Within r²SCAN, Sr2Mg(BO3)2 [C2/m] is found to have a heat capacity at 50 K and constant volume of 26 J/(mol K), a heat capacity at 100 K and constant volume of 81 J/(mol K), a heat capacity at 200 K and constant volume of 148 J/(mol K), a heat capacity at 298 K and constant volume of 185 J/(mol K), a heat capacity at 600 K and constant volume of 238 J/(mol K) and a heat capacity at 1000 K and constant volume of 258 J/(mol K). Hf3Al2 [P4_2/mnm] was studied in r²SCAN, where its heat capacity at 50 K and constant volume equals 42.5 J/(mol K), its heat capacity at 100 K and constant volume equals 76.5 J/(mol K), its heat capacity at 200 K and constant volume equals 105.5 J/(mol K), its heat capacity at 298 K and constant volume equals 115.0 J/(mol K), its heat capacity at 600 K and constant volume equals 122.0 J/(mol K) and its heat capacity at 1000 K and constant volume equals 124.0 J/(mol K). Within r²SCAN, Ti3B2 [P4/mbm] is found to have a heat capacity at 50 K and constant volume of 6.0 J/(mol K), a heat capacity at 100 K and constant volume of 34.0 J/(mol K), a heat capacity at 200 K and constant volume of 77.5 J/(mol K), a heat capacity at 298 K and constant volume of 98.0 J/(mol K), a heat capacity at 600 K and constant volume of 117.0 J/(mol K) and a heat capacity at 1000 K and constant volume of 121.5 J/(mol K). Within r²SCAN, Ca2MoO5 [C2] is found to have a heat capacity at 50 K and constant volume of 22.4 J/(mol K), a heat capacity at 100 K and constant volume of 64.0 J/(mol K), a heat capacity at 200 K and constant volume of 122.4 J/(mol K), a heat capacity at 298 K and constant volume of 152.8 J/(mol K), a heat capacity at 600 K and constant volume of 184.8 J/(mol K) and a heat capacity at 1000 K and constant volume of 193.6 J/(mol K). Within r²SCAN, MnPdGe [P-62m] is found to have a heat capacity at 50 K and constant volume of 26.1 J/(mol K), a heat capacity at 100 K and constant volume of 51.9 J/(mol K), a heat capacity at 200 K and constant volume of 67.5 J/(mol K), a heat capacity at 298 K and constant volume of 71.4 J/(mol K), a heat capacity at 600 K and constant volume of 73.8 J/(mol K) and a heat capacity at 1000 K and constant volume of 74.4 J/(mol K). Sn7GeO16 [Immm] was studied in r²SCAN, where its heat capacity at 50 K and constant volume equals 48 J/(mol K), its heat capacity at 100 K and constant volume equals 163 J/(mol K), its heat capacity at 200 K and constant volume equals 338 J/(mol K), its heat capacity at 298 K and constant volume equals 439 J/(mol K), its heat capacity at 600 K and constant volume equals 547 J/(mol K) and its heat capacity at 1000 K and constant volume equals 578 J/(mol K). Within r²SCAN, Na2ZnPt2O6 [C2/m] is found to have a heat capacity at 50 K and constant volume of 32 J/(mol K), a heat capacity at 100 K and constant volume of 87 J/(mol K), a heat capacity at 200 K and constant volume of 168 J/(mol K), a heat capacity at 298 K and constant volume of 212 J/(mol K), a heat capacity at 600 K and constant volume of 256 J/(mol K) and a heat capacity at 1000 K and constant volume of 267 J/(mol K). Within r²SCAN, KAl(BH4)4 [Fddd] is found to have a heat capacity at 50 K and constant volume of 48 J/(mol K), a heat capacity at 100 K and constant volume of 97 J/(mol K), a heat capacity at 200 K and constant volume of 165 J/(mol K), a heat capacity at 298 K and constant volume of 218 J/(mol K), a heat capacity at 600 K and constant volume of 334 J/(mol K) and a heat capacity at 1000 K and constant volume of 427 J/(mol K). BaMgMnTe3 [Cmcm] was studied in r2SCAN+rVV10, where its heat capacity at 50 K and constant volume equals 75.0 J/(mol K), its heat capacity at 100 K and constant volume equals 118.2 J/(mol K), its heat capacity at 200 K and constant volume equals 140.4 J/(mol K), its heat capacity at 298 K and constant volume equals 145.2 J/(mol K), its heat capacity at 600 K and constant volume equals 148.8 J/(mol K) and its heat capacity at 1000 K and constant volume equals 149.4 J/(mol K). ZnIn2Te2Se2 [P1] was studied in r2SCAN+rVV10, where its heat capacity at 50 K and constant volume equals 77.0 J/(mol K), its heat capacity at 100 K and constant volume equals 130.2 J/(mol K), its heat capacity at 200 K and constant volume equals 161.0 J/(mol K), its heat capacity at 298 K and constant volume equals 168.0 J/(mol K), its heat capacity at 600 K and constant volume equals 172.9 J/(mol K) and its heat capacity at 1000 K and constant volume equals 174.3 J/(mol K). MnCr2Se3S [Cm] was studied in r²SCAN, where its heat capacity at 50 K and constant volume equals 39.9 J/(mol K), its heat capacity at 100 K and constant volume equals 101.5 J/(mol K), its heat capacity at 200 K and constant volume equals 148.4 J/(mol K), its heat capacity at 298 K and constant volume equals 161.7 J/(mol K), its heat capacity at 600 K and constant volume equals 171.5 J/(mol K) and its heat capacity at 1000 K and constant volume equals 173.6 J/(mol K). Within r2SCAN+rVV10, Au2O(SeO3)2 [Pba2] is found to have a heat capacity at 50 K and constant volume of 48 J/(mol K), a heat capacity at 100 K and constant volume of 98 J/(mol K), a heat capacity at 200 K and constant volume of 165 J/(mol K), a heat capacity at 298 K and constant volume of 206 J/(mol K), a heat capacity at 600 K and constant volume of 252 J/(mol K) and a heat capacity at 1000 K and constant volume of 265 J/(mol K). Hf3Nb2Ga3 [P6_3/mcm] was studied in r²SCAN, where its heat capacity at 50 K and constant volume equals 59.2 J/(mol K), its heat capacity at 100 K and constant volume equals 131.2 J/(mol K), its heat capacity at 200 K and constant volume equals 177.6 J/(mol K), its heat capacity at 298 K and constant volume equals 188.8 J/(mol K), its heat capacity at 600 K and constant volume equals 196.8 J/(mol K) and its heat capacity at 1000 K and constant volume equals 198.4 J/(mol K). B20-type MnGe was studied in r²SCAN, where its heat capacity at 50 K and constant volume equals 13.4 J/(mol K), its heat capacity at 100 K and constant volume equals 31.6 J/(mol K), its heat capacity at 200 K and constant volume equals 43.8 J/(mol K), its heat capacity at 298 K and constant volume equals 47.0 J/(mol K), its heat capacity at 600 K and constant volume equals 49.2 J/(mol K) and its heat capacity at 1000 K and constant volume equals 49.6 J/(mol K). Within r²SCAN, Sr3Ga2P4 [C2/c] is found to have a heat capacity at 50 K and constant volume of 63.9 J/(mol K), a heat capacity at 100 K and constant volume of 134.1 J/(mol K), a heat capacity at 200 K and constant volume of 190.8 J/(mol K), a heat capacity at 298 K and constant volume of 207.9 J/(mol K), a heat capacity at 600 K and constant volume of 220.5 J/(mol K) and a heat capacity at 1000 K and constant volume of 223.2 J/(mol K). Within r²SCAN, BaAlGe [P-6m2] is found to have a heat capacity at 50 K and constant volume of 33.3 J/(mol K), a heat capacity at 100 K and constant volume of 52.8 J/(mol K), a heat capacity at 200 K and constant volume of 66.6 J/(mol K), a heat capacity at 298 K and constant volume of 70.8 J/(mol K), a heat capacity at 600 K and constant volume of 73.8 J/(mol K) and a heat capacity at 1000 K and constant volume of 74.4 J/(mol K). LaAg3(CN)6·3H2O [P63/mcm] was studied in r2SCAN+rVV10, where its heat capacity at 50 K and constant volume equals 123 J/(mol K), its heat capacity at 100 K and constant volume equals 230 J/(mol K), its heat capacity at 200 K and constant volume equals 370 J/(mol K), its heat capacity at 298 K and constant volume equals 430 J/(mol K), its heat capacity at 600 K and constant volume equals 495 J/(mol K) and its heat capacity at 1000 K and constant volume equals 538 J/(mol K). Within r²SCAN, Sr2Te3O8 [C2/c] is found to have a heat capacity at 50 K and constant volume of 77 J/(mol K), a heat capacity at 100 K and constant volume of 144 J/(mol K), a heat capacity at 200 K and constant volume of 220 J/(mol K), a heat capacity at 298 K and constant volume of 259 J/(mol K), a heat capacity at 600 K and constant volume of 303 J/(mol K) and a heat capacity at 1000 K and constant volume of 316 J/(mol K). Within r²SCAN, Mn3SnC [Pm-3m] is found to have a heat capacity at 50 K and constant volume of 26.5 J/(mol K), a heat capacity at 100 K and constant volume of 65.0 J/(mol K), a heat capacity at 200 K and constant volume of 96.0 J/(mol K), a heat capacity at 298 K and constant volume of 108.5 J/(mol K), a heat capacity at 600 K and constant volume of 120.0 J/(mol K) and a heat capacity at 1000 K and constant volume of 123.0 J/(mol K). C16H10CdN6S2 [P-1] was studied in r2SCAN+rVV10, where its heat capacity at 50 K and constant volume equals 88 J/(mol K), its heat capacity at 100 K and constant volume equals 172 J/(mol K), its heat capacity at 200 K and constant volume equals 276 J/(mol K), its heat capacity at 298 K and constant volume equals 371 J/(mol K), its heat capacity at 600 K and constant volume equals 578 J/(mol K) and its heat capacity at 1000 K and constant volume equals 710 J/(mol K). AgScHfS4 [Imma] was studied in r²SCAN, where its heat capacity at 50 K and constant volume equals 44.8 J/(mol K), its heat capacity at 100 K and constant volume equals 94.5 J/(mol K), its heat capacity at 200 K and constant volume equals 143.5 J/(mol K), its heat capacity at 298 K and constant volume equals 158.9 J/(mol K), its heat capacity at 600 K and constant volume equals 170.8 J/(mol K) and its heat capacity at 1000 K and constant volume equals 172.9 J/(mol K). Within r²SCAN, Li5GaO4 [Pbca] is found to have a heat capacity at 50 K and constant volume of 10 J/(mol K), a heat capacity at 100 K and constant volume of 47 J/(mol K), a heat capacity at 200 K and constant volume of 129 J/(mol K), a heat capacity at 298 K and constant volume of 178 J/(mol K), a heat capacity at 600 K and constant volume of 228 J/(mol K) and a heat capacity at 1000 K and constant volume of 241 J/(mol K). defect chalcopyrite ZnIn2Se4 was studied in r2SCAN+rVV10, where its heat capacity at 50 K and constant volume equals 67.2 J/(mol K), its heat capacity at 100 K and constant volume equals 122.5 J/(mol K), its heat capacity at 200 K and constant volume equals 158.2 J/(mol K), its heat capacity at 298 K and constant volume equals 166.6 J/(mol K), its heat capacity at 600 K and constant volume equals 172.9 J/(mol K) and its heat capacity at 1000 K and constant volume equals 173.6 J/(mol K). Ti2Ru3As2 [R3m] was studied in r²SCAN, where its heat capacity at 50 K and constant volume equals 27.3 J/(mol K), its heat capacity at 100 K and constant volume equals 91.7 J/(mol K), its heat capacity at 200 K and constant volume equals 145.6 J/(mol K), its heat capacity at 298 K and constant volume equals 160.3 J/(mol K), its heat capacity at 600 K and constant volume equals 170.8 J/(mol K) and its heat capacity at 1000 K and constant volume equals 173.6 J/(mol K).